{"formula": "SrIr2GaGe", "sg": "P4/nmm", "xc": "DFT (r2SCAN)", "remark": "metallic, and in good metals electrons carry most of the heat", "Pugh ratio (K/G)": 2.50, "P-wave velocity VP [km/s]": 4.37, "vt [km/s]": 2.23, "Debye-averaged speed of sound [km/s]": 2.50, "Debye temperature [K]": 280, "minimal lattice thermal conductivity (k_min) [W m-1 K-1]": 0.70}